Crystal  Space group  Case  Theory  Remark  Result
KCdCoCl5  C2/c  -  r2SCAN+U+rVV10  -  splitting between the top valence band and the next same-spin band 0.00 eV
W-Rh-Pt compound W5Rh6Pt  Immm  -  r²SCAN  -  DOS at the Fermi level (SOC included) 0.53 per eV per atom; cohesive energy Ec including the spin-orbit interaction 6.39 eV/atom
HoWB4  Pbam  -  r²SCAN  -  maximum polar LO phonon wavenumber 853 1/cm
PdSiS3  C2/m  Bi substituting for Pd, 1 in 6  HSE12s  doubtful: a hybrid seldom loses a moment, so this one has probably kept a false state from its start  calculated max. energy gap near EF 1.668 eV; calculated HOMO-LUMO gap 0.000 eV; net μ_spin per cell 0.000 Bohr magnetons; largest local spin magnetic moment μ_spin 0.000 Bohr magnetons
Cs2F2H2Sr  I4/mmm  -  HSE06  -  calculated band-gap energy 4.65 eV
Pt-Cu-In compound Pt2CuIn  P4/mmm  -  r²SCAN  -  unscreened Drude plasma energy 5.22 eV; lowest bare plasma energy over all polarisations 4.63 eV; plasmonic quality factor −ε1/ε2 at 633 nm 0.26; total solar absorptance of an opaque surface 36 %; luminous transmittance T_lum for a 10 nm thin film 25 %; energy width ΔE of the hyperbolic window 0.00 eV
CFN2Y  P21/m  interstitial H (H_{i})  HSE06  -  E(+/−) - E_VBM 2.81 eV; E_CBM - E(+/−) 1.75 eV
potassium lithium titanium telluride K2Li2TiTe4  C222  -  r²SCAN  -  lowest optical phonon frequency at Γ (imaginary shown as negative) 26.63 1/cm; mean high-frequency relative permittivity 4.894; n_avg (long-wavelength limit, mean over directions) 2.212